Computed values

a learned potential, on slabs that it relaxed and DFT didn't predicts that Sr2Zn2As3 (C2/m) has a mean surface energy γ of the equilibrium morphology (slabs relaxed by ML force field, not by DFT) of 0.73 J/m^2, a relative area of the predominant {hkl} family on the equilibrium crystal shape (ECS), from MLIP-optimized slabs without DFT reoptimization of 29 %, a Wulff shape flatness (MLIP-relaxed slabs, no DFT relaxation) of 1.04, an elongation of the equilibrium crystal shape from slabs relaxed with a machine-learned potential rather than DFT of 1.17 and a Wulff shape sphericity (MLIP-relaxed slabs, no DFT relaxation) of 0.91.
r²SCAN gives Mg3Rh2 (P4/mbm) a volume of 16.7 Å³ per atom.
GGA-PBE predicts that CaB6 (Pm-3m) has a modulus of elasticity in shear (isotropic) of 84.8 GPa, a polycrystalline elastic modulus E of 214 GPa, an isotropic transverse contraction ratio of 0.262, an elastic stiffness coefficient c11 of 433 GPa, an elastic stiffness coefficient c12 of 8.4 GPa and an elastic stiffness coefficient c13 of 8.4 GPa. In the lab, it shows a Young's modulus of 451 GPa (298 K).
r²SCAN+SOC predicts that the (10-11) facet of Mg4Au2In (R-3m) (7.9 Å slab) has an electron work function of 3.48 eV.
HSE gives Sc4GeBiTe2 (P2/m) a volume of 24.7 Å³ per atom.
r²SCAN+rVV10 gives LiHf4Te8 (C2/m) a theoretical density of 7.66 g/cm³, an energy relative to competing phases of -2 meV per atom, a cohesive energy of the solid of 4.73 eV per atom and a DOS(E_F) of 0.32 per eV per atom.
GGA-PBEsol gives Y5Mo2S12 (C2/m) a density of states within about 0.4 eV of the Fermi energy of 0.315 states/eV per atom.
r²SCAN+rVV10 gives C16H14S2 (P-1) an electron density-of-states effective mass of 3.3 m0, an effective conduction band density of states (300 K) of 1.5e+20 per cm³, an E_CB2 − E_CB1 of 0.00 eV, an effective mass of a hole (m*_h) of 4.4 m0, a m*_DOS,h of 4.0 m0 and a 300 K effective density of valence-band states N_V of 2e+20 per cm³.
PET-MAD-S 1.6 (machine-learned potential) predicts that Si6CSn4Ge (P1) (-1% biaxial strain in the (010) plane) has a strain energy per atom of 2.267 meV per atom and an average in-plane stress (σ_xx + σ_yy)/2 (tensile > 0) of -1.601 GPa.
r²SCAN+rVV10 and r²SCAN gives defect chalcopyrite HgGa2Se4 (remark: signs depend on the cell's orientation) a piezoelectric strain coefficient d14 of 8.4 pC/N, a piezoelectric strain coefficient d15 of -4.2 pC/N, a piezoelectric strain coefficient d31 of -1.4 pC/N and a piezoelectric strain coefficient d36 of 8.4 pC/N.
r²SCAN+rVV10 predicts that Rb3NbTeS3 (P1) has a K_0 of 18 GPa.
r²SCAN gives CuGaOSe (P3m1) (at a pressure of 7.5 GPa) a change in cell volume of -7.890 %.
PBEsol + spin-orbit coupling gives HfGeSe (P4/nmm) an electron-phonon resistivity at 300 K of 26.0 μΩ·cm.
r²SCAN+rVV10 gives tetragonal Cu2ZnSiTe4(001) with a cubic InAs(100) overlayer an interfacial work of separation of 1.16 J/m^2, a shortest interatomic distance across the interface of 2.35 Å and an interface dipole of 0.49 eV.
r²SCAN+rVV10 gives the (01-12) surface of Bi4CuRh4SnIr3Te3Se8 (R3) (remark: may be polar) a specific surface energy of 1.08 J/m^2.
HSE gives Sr4Bi2S (I4/mmm) a formation energy of -1.35 eV per atom.